Nb2Ni3Ge (space group P6_3/mmc, hexagonal) by DFT (r2SCAN) -> absorption cross section per unit volume of a small sphere in water from 400 to 700 nm 12 μm²/μm³, absorption cross section per unit volume of a small sphere in water from 700 to 1350 nm 3.7 μm²/μm³
Ag2HgGeSe2S2 (space group Pmn2_1, orthorhombic) by hybrid DFT (HSE06) -> mean atomic volume 25.0 A^3/atom
Y3Zn3Si2 (space group Cmcm, orthorhombic) by DFT (r2SCAN) -> elastic stiffness C11 165 GPa, elastic stiffness C12 56.7 GPa, elastic stiffness C13 52.3 GPa, elastic stiffness C22 137 GPa, elastic stiffness C23 40.8 GPa, elastic stiffness C33 132 GPa
kieserite-type MnSeO4·H2O, at a temperature of 300 K by r²SCAN+U -> isochoric heat capacity per unit volume 2.27 MJ/(m³ K)
C14H12ClNO (space group Pc, monoclinic) by r²SCAN+rVV10 -> elastic stiffness C44 6.3 GPa, elastic stiffness C55 9.8 GPa, elastic stiffness C66 3.8 GPa, elastic stiffness C15 8.3 GPa, elastic stiffness C25 -0.7 GPa, elastic stiffness C35 -1.3 GPa
La2NiRu2 (space group Immm, orthorhombic) by DFT (r2SCAN) -> average interband dielectric loss factor ε″ over the 800–2500 nm band 29
Y3Au4Si4 (space group Immm, orthorhombic) by DFT (r2SCAN) -> theoretical density 8.96 g/cm³, decomposition energy ΔEd (compound minus competing phases) -18 meV per atom, cohesion energy 4.85 eV atom⁻¹, total DOS at the Fermi energy 0.31 per eV per atom
GeOsS (space group P2_12_12_1, orthorhombic) by r²SCAN+rVV10 -> minimum anti-site pair energy 4.83 eV
Na4B2O5 (space group C2/c, monoclinic), holes in the valence band by HSE06 + SOC (remark: The holes are so heavy that they may hop rather than move in bands, which the calculation assumes) -> S (900 K, doping 1e+18 cm⁻³) 877 uV/K, S (900 K, doping 1e+19 cm⁻³) 679 uV/K, S (900 K, doping 1e+20 cm⁻³) 480 uV/K, S (900 K, doping 1e+21 cm⁻³) 280 uV/K
a-Ge46Se37Si17 by r²SCAN+rVV10 (remark: a learned potential made the glass) -> density (d) 4.420 g/cm³, Young's modulus (Y) 45.975 GPa, average coordination number 3.263, average bond distance 2.428 Å, energy of formation ΔEf -0.070 eV atom⁻¹
AgAu2 (space group P-3m1, trigonal) by DFT (r2SCAN) -> electric field gradient Vzz at Ag 2.34 ×10²¹ V/m², EFG asymmetry (Ag) 0.00
BaSi4O9 (space group P-6c2), Si vacancy, site 6k at 0.45 0.03 0.25, in the growth that favours it most by r²SCAN with HSE06 band edges -> defect formation energy ΔHD,q (q = +2, EF = EV) 3.12 eV, defect formation energy ΔHD,q (q = +1, EF = EV) 4.29 eV, defect formation energy ΔHD,q (q = 0, EF = EV) 5.61 eV, defect formation energy ΔHD,q (q = -1, EF = EV) 7.81 eV, defect formation energy ΔHD,q (q = -2, EF = EV) 10.84 eV, defect formation energy ΔHD,q (q = -3, EF = EV) 14.54 eV